Calculated properties

[r2SCAN] orthorhombic La2TeO6 [P212121, No. 19] (remark: signs depend on the cell's orientation): bare electronic contribution to r63 = 0.05 pm/V, bare electronic contribution to r52 = 0.04 pm/V, bare electronic contribution to r41 = 0.05 pm/V
[r²SCAN and r²SCAN+rVV10] monoclinic Ag2TeSe2S [Cc, No. 9] (remark: signs depend on the cell's orientation): bare electronic contribution to r33 = -4.19 pm/V, bare electronic contribution to r31 = 7.23 pm/V, bare electronic contribution to r23 = -0.98 pm/V, bare electronic contribution to r13 = -1.58 pm/V, bare electronic contribution to r53 = 6.38 pm/V, bare electronic contribution to r42 = -1.09 pm/V
[r²SCAN and r²SCAN+rVV10] tetragonal Ga2SiTe [I-42d, No. 122] (remark: signs depend on the cell's orientation): bare electronic contribution to r41 = 3.93 pm/V, bare electronic contribution to r63 = 3.84 pm/V
[r2SCAN] tetragonal SnF2 (remark: signs depend on the cell's orientation): bare electronic contribution to r41 = 0.00 pm/V